Calculated properties

Within r²SCAN, GaCo₂Zr₅ [I4/mcm] is found to have a number of 4d electrons per zirconium atom in filled states of 3.1, a normalized first moment of the occupied Zr 4d projected density of states about E_F of -1.87 eV, a number of 3d electrons per cobalt atom in filled states of 7.8, a normalized first moment of the occupied Co 3d projected density of states about E_F of -2.06 eV, a number of 4s electrons per gallium atom in filled states of 1.2 and a normalized first moment of the occupied Ga 4s projected density of states about E_F of -6.69 eV.

Within r²SCAN, Ir2AuZn4 [Cmmm] is found to have a number of 5d electrons per iridium atom in filled states of 8.6, a normalized first moment of the occupied Ir 5d projected density of states about E_F of -2.47 eV, a number of 5d electrons per gold atom in filled states of 9.8, a normalized first moment of the occupied Au 5d projected density of states about E_F of -5.21 eV, a number of 3d electrons per zinc atom in filled states of 10 and a normalized first moment of the occupied Zn 3d projected density of states about E_F of -7.20 eV.

Within r²SCAN+U+rVV10, Ni₅Te₄O₁₂Cl₂ [C2/c] is found to have a number of 3p electrons per chlorine atom in filled states of 5.6, a mean energy of the filled chlorine 3p states measured from the valence band edge of -1.79 eV, a number of 2p electrons per oxygen atom in filled states of 5.1 and a mean energy of the filled oxygen 2p states measured from the valence band edge of -3.14 eV.

La2Ru3PtGe4 [P-4m2] was studied in r²SCAN, where its number of 5d electrons per lanthanum atom in filled states equals 2.1, its normalized first moment of the occupied La 5d projected density of states about E_F equals -2.77 eV, its number of 4f electrons per lanthanum atom in filled states equals 0.2, its normalized first moment of the occupied La 4f projected density of states about E_F equals -1.98 eV, its number of 4d electrons per ruthenium atom in filled states equals 7.4 and its normalized first moment of the occupied Ru 4d projected density of states about E_F equals -2.35 eV.